Simulation summary

Formula & Theory & Remark & States at Fermi level [per eV per atom] & Bare Sommerfeld coefficient [×10⁻⁴ k_B/K per atom] \\
\hline
amorphous NiWSi alloy (atomic ratio Ni:W:Si = 68:5:27) & r2SCAN & a learned potential made the glass; some cells are partly ordered & 0.61 & 1.7 \\
amorphous WAlNi alloy (atomic ratio W:Al:Ni = 65:19:16) & r2SCAN & a learned potential made the glass; some cells are partly ordered & 0.62 & 1.8 \\